C$_{11}$H$_{12}$N$_4$ [P-1, no. 2] | r²SCAN + spin-orbit coupling | valence spin splitting: 0.00 meV | valence spin splitting coefficient α: 0.00 eV Å | conduction spin splitting: 0.00 meV | conduction spin splitting coefficient α: 0.00 eV Å